DFT (r2SCAN) predicts that Mn2TiSn in P4/mmm has a hull distance of 37 meV atom⁻¹, a cohesive energy per atom of 3.79 eV per atom, a N(E_F) of 0.66 per eV per atom, a bare Sommerfeld coefficient of 6.24 mJ/(mol K²), a density ρ of 6.93 g/cm3 and a formation energy per atom including spin-orbit coupling of -0.190 eV per atom.